Computed values

Formula; Symmetry; Method; Result
Ta2RuN; P-6m2; r2SCAN; cell volume (Z = 1) 54.05 Å³
In6Al4P7NAs2; Pm; PBEsol; "cell volume V 453.0 Å³; number of atoms in the cell 20"